Calculated properties

Task: estimate the r2SCANh result for CaC2-type C2Lu.
Answer: unit cell volume (Z = 2) 76.44 Å³ and volume per atom 12.74 Å³

Task: estimate the PBEsol result for CoFeLa2Si4 [Amm2].
Answer: volume of the unit cell (16 atoms) 278.2 Å³ and volume per atom 17.39 Å³

Task: estimate the r²SCAN result for Al3As2Sb [P3m1].
Answer: conventional cell volume (6 atoms) 149.9 Å³

Q: What does PBEsol give for C6TiW3Zr2 [P4mm]?
A: The volume of the conventional unit cell (12 atoms) is 131.1 Å³.

Task: estimate the PET-OMat-S (machine-learned potential) result for As7Ga8P [R3m].
Answer: volume of the unit cell (hexagonal axes) 1125 Å³, number of formula units Z 3 and volume per atom 23.44 Å³

Task: estimate the r²SCAN result for ordered Ga0.25Sc0.5Al0.25N [Pmmm].
Answer: volume of the conventional unit cell 82.08 Å³ and number of atoms in the cell 8

Task: estimate the r2SCAN+U+rVV10 result for CuAs2O6 [C2/m].
Answer: unit-cell volume (18 atoms) 176.6 Å³

Q: What does PET-OMat-S (machine-learned potential) give for HgI3Li [C2/m]?
A: The cell volume (Z = 4) is 753.3 Å³.

Q: What does PBE+D3(BJ) give for ordered Hf0.6Zr0.4S2 [P-3m1]?
A: The volume of the unit cell (15 atoms) is 324.8 Å³ and the volume per atom is 21.66 Å³.

Task: estimate the r2SCAN+rVV10 result for Cl6Na3Tm [R-3].
Answer: volume of the unit cell (hexagonal axes, Z = 3) 762.0 Å³

Task: estimate the SOGGA result for MoNb12W3 [I4/mmm].
Answer: cell volume 537.0 Å³ and number of formula units Z 2

Q: What does MACE-MPA-0+D3(BJ) (machine-learned potential) give for CaS4Se2Zn5 [P3m1]?
A: The cell volume V is 264.1 Å³ and the number of atoms in the cell is 12.

Q: What does r2SCAN+rVV10 give for Au2GaBr6 [C2/c]?
A: The volume of the conventional unit cell is 1289 Å³, the number of atoms in the cell is 36 and the volume per atom is 35.80 Å³.

Q: What does r²SCAN give for Fe [Fd-3m]?
A: The volume of the conventional unit cell is 295.4 Å³ and the number of atoms in the cell is 24.

Q: What does r2SCAN+SOC give for L12 Al3Ti?
A: The volume of the conventional unit cell (4 atoms) is 61.89 Å³.

Q: What does r²SCAN give for Mg2Cu4S3Se3 [P3m1]?
A: The unit cell volume is 245.0 Å³, the number of formula units Z is 1 and the volume per atom is 20.41 Å³.

Q: What does r²SCAN give for Ir2Mo5VZr4 [Amm2]?
A: The unit cell volume is 421.4 Å³ and the number of formula units Z is 2.

Task: estimate the PBE result for CdPbSe2 [P3m1].
Answer: unit cell volume 138.9 Å³ and number of formula units Z 1

Task: estimate the r²SCAN result for LaMn2NP [Cmcm].
Answer: volume of the unit cell (Z = 4) 311.0 Å³

Task: estimate the r²SCAN result for CaMg14Ti [Pm].
Answer: conventional cell volume (16 atoms) 372.6 Å³

Task: estimate the LDA result for NiPdPt2Si2 [R-3m].
Answer: unit-cell volume (hexagonal axes, 18 atoms) 261.8 Å³

Q: What does r2SCAN+rVV10 give for F2NiS6 [C2/m]?
A: The volume of the conventional unit cell (Z = 2) is 335.1 Å³.

Q: What does HSE06 give for Pd2TiZn [I4/mmm]?
A: The unit cell volume (Z = 2) is 116.6 Å³ and the volume per atom is 14.58 Å³.

Q: What does PBE give for inverse Heusler CoFe2Ga?
A: The volume of the conventional unit cell is 188.2 Å³ and the number of atoms in the cell is 16.

Q: What does r²SCAN give for O9Ta2Zn4 [P-3c1]?
A: The unit cell volume is 327.9 Å³, the number of formula units Z is 2 and the volume per atom is 10.93 Å³.

Q: What does PBE give for ordered Li3SbSe0.5S2.5 [P1]?
A: The volume of the conventional unit cell (14 atoms) is 298.3 Å³.

Q: What does r²SCAN give for CSeTiZr [P6_3mc]?
A: The unit cell volume is 119.8 Å³, the number of atoms in the cell is 8 and the volume per atom is 14.97 Å³.

Q: What does PBE give for Nb5VN3 [Cm]?
A: The cell volume is 235.2 Å³, the number of atoms in the cell is 18 and the volume per atom is 13.07 Å³.

Task: estimate the r²SCAN result for CsTe4TlY2 [P-6m2].
Answer: unit cell volume (8 atoms) 298.9 Å³ and volume per atom 37.36 Å³

Q: What does r2SCAN+rVV10 give for Na4Te8UY3 [R-3m]?
A: The volume of the conventional unit cell (hexagonal axes) is 1514 Å³, the number of atoms in the cell is 48 and the volume per atom is 31.54 Å³.

Q: What does r2SCAN+D3(BJ) give for Ga2GeSe [I-42d]?
A: The unit cell volume is 375.7 Å³, the number of formula units Z is 4 and the volume per atom is 23.48 Å³.

Q: What does PBE give for AsBi3O7 [P-1]?
A: The unit-cell volume (22 atoms) is 324.7 Å³.